* trigonal CsHoMgCl₆ (P312): r²SCAN+rVV10 volume 32.7 Å³ per atom
* cubic RhNiZnGa (F-43m), (110) in-plane biaxial strain of +2.4%: r²SCAN volume 12.9 Å³ per atom